First-principles data

compound	space group	functional	formation energy [eV per atom]
C7H2NBr3	#11	r²SCAN+rVV10	0.2